HSE06+SOC gives hexagonal ordered W<sub>0.75</sub>Mo<sub>0.25</sub>S<sub>2</sub> [P-6m2] a undoped Seebeck coefficient (900 K) of -57 μV/K.
r2SCAN+U and HSE06 predicts that triclinic BaFe(CO<sub>3</sub>)<sub>2</sub> [P-1] (remark: has imaginary modes) has an electronic permittivity of 2.87, a refractive index of 1.69, a birefringence of 0.195, a reflectance below the gap of 0.066, an electronic polarisability of 11.6 Å³ per formula unit and a highest polar longitudinal frequency of 1577 cm-1.
DFT-r2SCAN predicts that Fr2C2O4·H2O [C2/c] has a field gradient Vzz (C) of 3.73 ×10²¹ V/m² and a field gradient's asymmetry (C) of 0.21.
DFT-r2SCAN gives Fe5Sn [P-3m1] a bulk modulus of 147 GPa.
DFT-HSE06 gives Se replacing Al (Se<sub>Al</sub>) in non-crystalline Al<sub>2</sub>O<sub>3</sub> (remark: this method missed its lab check; a learned potential made the glass) a standard deviation over sites of the vertical level above valence band (charge +3 to +2) of 1.04 eV, a standard deviation over sites of the vertical level above valence band (charge +2 to +1) of 0.44 eV and a standard deviation over sites of the vertical level above valence band (charge 0 to +1) of 0.49 eV.
r2SCAN+U+rVV10 predicts that monoclinic NaFe<sub>2</sub>Cl<sub>6</sub> [C2] has a Neel temperature of 18 K, a mean field temperature of 64 K, a Curie Weiss temperature of -68 K, a magnon bandwidth of 7.6 meV, a fastest magnon speed of 2.7 km/s and a slowest magnon speed of 1.1 km/s.
DFT-r2SCAN gives rock-salt HfC(111) surface [Fm-3m] (a half-occupied layer of Hf termination above C) an outer atoms move out from slab middle (Hf) of -0.26 Å.
DFT-r2SCAN predicts that tetragonal Sc<sub>2</sub>HfGa<sub>2</sub> [P4/mbm] has a bulk modulus of 94 GPa.